Simulation summary

body-centered cubic V (110)/cubic FeRh (110) stack by r2SCAN+rVV10 -> separation work 5.94 J m⁻², d_min (film–substrate) 2.51 Å
3C-Ag (100)/monoclinic Al2O3 (100) stack by r2SCAN+rVV10 (remark: this method failed a lab check: work of separation) -> separation work 0.627 J m⁻²
Os (0001) on TaN-terminated TaN (10−11) (tungsten carbide structure) by r2SCAN+rVV10 -> ideal work of separation (W_sep) 3.98 J m⁻², work of adhesion (lesser of the work of separation and twice the metal surface energy) 3.98 J m⁻², Young–Dupré contact angle 85 °, interfacial distance 2.13 Å
tetragonal Ag2BaGeS4 (001)/cubic Tl2PtCl6 (100) stack by r2SCAN+rVV10 -> separation work 0.370 J m⁻², d_min (film–substrate) 3.11 Å, interface dipole potential step ΔV 0.201 eV
bcc Cr (110)/cubic Mg2Si (110) stack by r2SCAN+rVV10 (remark: this method failed a lab check: work of separation) -> separation work 2.67 J m⁻²
I4/mmm ZrH2(101) on I4/mmm Ba4As2O(101) by r2SCAN+rVV10 (remark: this method failed a lab check: work of separation) -> separation work 0.86 J m⁻²
trirutile MgSb2O6 (100)/cubic Ge (100) stack by r2SCAN+rVV10 -> separation work 1.82 J m⁻², d_min (film–substrate) 1.68 Å, interface dipole potential step ΔV 2.48 eV
InSe (0001) [P6_3/mmc]/rhombohedral SrZrN2 (10-14) stack by r2SCAN+rVV10 -> separation work 0.453 J m⁻², d_min (film–substrate) 3.17 Å, interface dipole potential step ΔV 0.993 eV
rhombohedral Al2O3 (11-23)/cubic MnS (100) stack by r2SCAN+rVV10 -> separation work 1.36 J m⁻², d_min (film–substrate) 2.11 Å, interface dipole potential step ΔV -1.02 eV
cubic LiBr (100)/C54 RuAl2 (001) stack by r2SCAN+rVV10 -> separation work 0.410 J m⁻², d_min (film–substrate) 2.61 Å, interface dipole potential step ΔV -1.05 eV
I-4 Ni3P(110) on P63/mmc La(0001) by r2SCAN+rVV10 -> separation work 2.96 J m⁻², d_min (film–substrate) 2.49 Å, Φ(Ni3P) − Φ(La) 1.53 eV
orthorhombic GeS (100)/monoclinic ScAl3N4 (010) [wurtzite (11-20)] stack, coincidence cell 2 by r2SCAN+rVV10 -> separation work 1.21 J m⁻², d_min (film–substrate) 1.96 Å, interface dipole potential step ΔV 1.28 eV
cubic La2Hf2O7 (110)/cubic GaN (110) stack by r2SCAN+rVV10 -> separation work 1.03 J m⁻², d_min (film–substrate) 1.89 Å, interface dipole potential step ΔV -1.10 eV
trigonal AlPO4 (10-10)/orthorhombic MgSiN2 (010) stack by r2SCAN+rVV10 -> separation work 1.31 J m⁻², d_min (film–substrate) 1.77 Å, interface dipole potential step ΔV -1.11 eV
hexagonal Dy (10-10)/B2 TlCl (100) stack by r2SCAN+rVV10 (remark: this method failed a lab check: work of separation) -> separation work 1.61 J m⁻²
fcc Cu (111)/tetragonal CuInS2 (101) stack by r2SCAN+rVV10 (remark: this method failed a lab check: work of separation) -> separation work 1.53 J m⁻²
Ti (0001) on Ti2N (110) (anti-rutile type) by r2SCAN+rVV10 -> ideal work of separation (W_sep) 4.40 J m⁻², work of adhesion (lesser of the work of separation and twice the metal surface energy) 4.40 J m⁻², Young–Dupré contact angle 34 °, interfacial distance 1.52 Å
P6/mmm NbAu2(10-10) on P63mc InN(10-10) by r2SCAN+rVV10 (remark: this method failed a lab check: work of separation) -> separation work 3.03 J m⁻²
cubic ZrB12 (100)/monoclinic YTaO4 (001) stack by r2SCAN+rVV10 (remark: this method failed a lab check: work of separation) -> separation work 1.80 J m⁻²
orthorhombic PbO (100)/tetragonal Ba2ZrO4 (110) stack by r2SCAN+rVV10 -> separation work 0.43 J m⁻², d_min (film–substrate) 2.75 Å, interface dipole potential step ΔV 0.26 eV
Im-3m Mo(110) on P63/mmc MoS2(0001) by r2SCAN+rVV10 (remark: this method failed a lab check: work of separation) -> separation work 1.67 J m⁻²
Cmcm ZrSi2(010) on Immm Nb3B4(001) by r2SCAN+rVV10 -> separation work 4.46 J m⁻², d_min (film–substrate) 2.59 Å, Φ(ZrSi2) − Φ(Nb3B4) 1.30 eV
rhombohedral YOF (0001)/orthorhombic Ca2Si (100) stack by r2SCAN+rVV10 -> separation work 0.45 J m⁻², d_min (film–substrate) 2.28 Å, interface dipole potential step ΔV -0.77 eV
cubic CaO (100)/orthorhombic SrH2 (100) stack by r2SCAN+rVV10 -> separation work 0.654 J m⁻², d_min (film–substrate) 2.22 Å, interface dipole potential step ΔV -1.09 eV
cubic ZnSe (110)/rhombohedral AlF3 (10-14) stack by r2SCAN+rVV10 -> separation work 0.54 J m⁻², d_min (film–substrate) 2.07 Å, interface dipole potential step ΔV -1.46 eV
trigonal BaMg2Sb2 (0001)/tetragonal CdAs2 (100) stack by r2SCAN+rVV10 -> separation work 0.90 J m⁻², d_min (film–substrate) 2.59 Å, interface dipole potential step ΔV -0.49 eV
4H SiC (11-20)/anosovite-type Ta3N5 (110) stack by r2SCAN+rVV10 -> separation work 2.23 J m⁻², d_min (film–substrate) 1.77 Å, interface dipole potential step ΔV 1.23 eV
monoclinic Al2O3 (100)/layered hexagonal MgMoN2 (10-12) stack by r2SCAN+rVV10 -> separation work 1.38 J m⁻², d_min (film–substrate) 1.89 Å, interface dipole potential step ΔV -0.02 eV
monoclinic SrBi2O4 (100)/monoclinic AlNbO4 (110) stack, coincidence cell 2 by r2SCAN+rVV10 -> separation work 0.856 J m⁻², d_min (film–substrate) 1.97 Å, interface dipole potential step ΔV -2.31 eV
CsCl-type ErMg (110)/cubic La2O3 (110) stack by r2SCAN+rVV10 (remark: this method failed a lab check: work of separation) -> separation work 1.23 J m⁻²
tetragonal AlInAs2 (112) [zincblende (110)]/rhombohedral double perovskite Ba2BiSbO6 (11-20) stack by r2SCAN+rVV10 -> separation work 1.17 J m⁻², d_min (film–substrate) 1.73 Å, interface dipole potential step ΔV 0.65 eV
wurtzite-stannite Cu2HgSiSe4 (010)/trigonal SrMg2As2 (10-11) stack by r2SCAN+rVV10 -> separation work 0.528 J m⁻², d_min (film–substrate) 2.33 Å, interface dipole potential step ΔV 0.833 eV